DFT results

## In2VTe4 in P-3m1
r2SCAN+rVV10 shifted to the HSE06 gap results
refractive index at 589 nm (across c): 3.20
refractive index at 589 nm (along c): 3.40

## Sc2CaSe4 in #63
r2SCAN shifted to the HSE06 gap results
refractive index at 589 nm (along a): 3.19
refractive index at 589 nm (along b): 3.20
refractive index at 589 nm (along c): 3.05

## K2BaZn2S4 in C2/m
r2SCAN+rVV10 shifted to the HSE06 gap results
refractive index at 589 nm (nearly perpendicular to the ab plane): 2.06
refractive index at 589 nm (along b): 2.11
refractive index at 589 nm (at 7° from a): 2.13

## C21H28Cl6O3 in #1
r2SCAN+rVV10 shifted to the HSE06 gap results
refractive index at 589 nm (at 36° from b): 1.64
refractive index at 589 nm (at 24° from c): 1.75
refractive index at 589 nm (at 34° from a): 1.76

## Pb(NH3)2Cl2 in C2/m
r2SCAN+rVV10 shifted to the HSE06 gap results
refractive index at 589 nm (at 45° from c): 1.73
refractive index at 589 nm (at 41° from a): 1.82
refractive index at 589 nm (along b): 1.84

## Rb3AgS2 in Ibam
r2SCAN+rVV10 shifted to the HSE06 gap results
refractive index at 589 nm (along a): 1.98
refractive index at 589 nm (along b): 1.99
refractive index at 589 nm (along c): 1.89

## CsGdCl4 in P-1
r2SCAN+rVV10 shifted to the HSE06 gap results
refractive index at 589 nm (at 28° from b): 1.71
refractive index at 589 nm (at 39° from a): 1.73
refractive index at 589 nm (nearly perpendicular to the ab plane): 1.74

## SmNd2Tl3Se6 in #12
r2SCAN+rVV10 shifted to the HSE06 gap results
refractive index at 589 nm (along b): 2.99
refractive index at 589 nm (along a): 2.99
refractive index at 589 nm (perpendicular to the ab plane): 3.05

## Si2N3H in #36
r2SCAN shifted to the HSE06 gap results
refractive index at 589 nm (along a): 1.85
refractive index at 589 nm (along b): 1.88
refractive index at 589 nm (along c): 1.89

## La2LiAsO6 in #12
r2SCAN shifted to the HSE06 gap results
refractive index at 589 nm (perpendicular to the bc plane): 2.06
refractive index at 589 nm (along b): 2.07
refractive index at 589 nm (along c): 2.09

## VTlK2Se4 in #121
r2SCAN+rVV10 shifted to the HSE06 gap results
refractive index at 589 nm (across c): 2.71
refractive index at 589 nm (along c): 3.58

## Rb2GeAs2Se6 in #147
r2SCAN+rVV10 shifted to the HSE06 gap results
refractive index at 589 nm (across c): 2.62
refractive index at 589 nm (along c): 2.66

## Ga2CaBa2O6 in #139
r2SCAN shifted to the HSE06 gap results
refractive index at 589 nm (across c): 2.02
refractive index at 589 nm (along c): 1.96

## SrZrB2O6 in #148
r2SCAN shifted to the HSE06 gap results
refractive index at 589 nm (across c): 1.80
refractive index at 589 nm (along c): 1.72

## beta-Si3N4
r2SCAN shifted to the HSE06 gap results
refractive index at 589 nm (across c): 1.98
refractive index at 589 nm (along c): 1.99
experiment: refractive index 2.02 (β, single crystal, at 589 nm, in the basal plane, immersion), refractive index 2.04 (β, single crystal, at 589 nm, along c, immersion)

## BaBiO5As in #2
r2SCAN shifted to the HSE06 gap + SOC results
refractive index at 589 nm (at 32° from c): 1.92
refractive index at 589 nm (nearly perpendicular to the ac plane): 1.96
refractive index at 589 nm (at 45° from a): 2.00